crystal; symmetry; case; theory; remark; result
AlSiSe; R-3m, no. 166; at 600 kelvin; r2SCAN+rVV10; -; "lattice thermal conductivity within one 100 nm grain (a) 10 W/(m K); lattice thermal conductivity within one 100 nm grain (b) 10 W/(m K); lattice thermal conductivity within one 100 nm grain (c) 0.64 W/(m K)"
BL HfGeTe; -; -; r2SCAN+rVV10; this method failed a lab check: work of separation; work of separation 0.429 J/m²
Ca5Se4S; Immm, no. 71; -; r2SCAN+rVV10; -; "mean phonon frequency (Ca) 181 cm-1; mean phonon frequency (Se) 133 cm-1; mean phonon frequency (S) 202 cm-1"
BaRhCu2; R3m, no. 160; -; DFT (r2SCAN); -; "absorption of a small sphere in water (400 to 700 nm) 19 μm²/μm³; absorption of a small sphere in water (700 to 1350 nm) 5.9 μm²/μm³"
SbXeF7; P21/c, no. 14; -; r2SCAN+rVV10 shifted to the HSE06 gap; -; "onset of direct absorption at 1 per μm 4.92 eV; computed onset above band gap 0.23 eV; onset of direct absorption at 10 per μm 5.94 eV; direct absorption at 589 nm 0.00 per μm; efficiency of an ideal solar cell 0.5 μm thick by direct absorption 0.0 %"
BaRh2B2; I4/mmm, no. 139; -; DFT (r2SCAN); -; "thermal pressure at 300 K (a) 2.5 MPa/K; thermal pressure at 300 K (b) 2.5 MPa/K; thermal pressure at 300 K (c) 2.3 MPa/K"
Ti3Si; P63/mmc, no. 194; -; DFT (r2SCAN); -; "plasma frequency 2.83 eV; rms Fermi velocity 2.37 ×10⁵ m/s; resistivity times mean free path 15.9 ×10⁻¹⁶ Ω m²; lowest plasma frequency 2.51 eV; highest plasma frequency 3.38 eV; resistivity times mean free path along best axis 11.7 ×10⁻¹⁶ Ω m²"
I-43m Pd16S7(110) on F-43m GaSb(110); -; -; r2SCAN+rVV10; -; "shortest distance across 2.40 Å; interface dipole 0.50 eV"
Zr4SiC2; Cmcm, no. 63; -; DFT (r2SCAN); -; energy of formation -0.9 eV/atom
WAu; Cmme, no. 67; -; DFT (r2SCAN); doubtful; lattice constant b 4.458 Å
ErHg3; P63/mmc, no. 194; -; DFT (r2SCAN); -; "elastic constant (C11) 90.2 GPa; elastic constant (C12) 67.0 GPa; elastic constant (C13) 54.4 GPa; elastic constant (C33) 120 GPa; elastic constant (C44) 20.7 GPa"
tetragonal CaTiO3; I4/mcm; holes; r2SCAN + spin-orbit coupling; -; "Seebeck coefficient at 300 K (doping 1e+18 per cm³) 736 μV/K; Seebeck coefficient at 300 K (doping 1e+19 per cm³) 538 μV/K; Seebeck coefficient at 300 K (doping 1e+20 per cm³) 341 μV/K; Seebeck coefficient at 300 K (doping 1e+21 per cm³) 154 μV/K"
D03 Cu3Al; -; -; DFT (r2SCAN); -; "reflectance (450 nm) 35 %; reflectance (550 nm) 89 %; reflectance (633 nm) 95 %; reflectance (650 nm) 95 %"
NaCoRhF6; P312, no. 149; -; r2SCAN+U; -; "field gradient Vzz (Na) -0.13 ×10²¹ V/m²; field gradient's asymmetry (Na) 0.00; quadrupole coupling size (Na) 0.326 MHz; highest NQR line (Na) 0.163 MHz; field gradient Vzz (Co) 9.73 ×10²¹ V/m²; field gradient's asymmetry (Co) 0.00"
Pnma NdRhO3(011) on P42/mnm TiO2(100); -; -; r2SCAN+rVV10 with HSE06 band edges; 4f levels left out; "valence offset (film less substrate) 1.71 eV; conduction offset (film less substrate) 0.597 eV"
W3VC4; Amm2, no. 38; -; PET-MAD-S 1.6 (machine-learned potential); -; energy of formation -0.3 eV/atom